Computed values

According to DFT (r2SCAN), pyrite-type CdSe2 has a magnetic moment of 0.00 μ_B/atom.
According to DFT (r2SCAN), AlTiN [P4/nmm, #129] has a magnetic moment of 0.00 μ_B/atom.
According to PBEsol+U+SOC, Mg2GdAg [I4/mmm] has a magnetic moment of 0.00 μ_B/atom.
At the r2SCAN+rVV10 level, Rb3ScU2S6 [C2/m, #12] shows a magnetic moment of 0.50 μ_B/atom.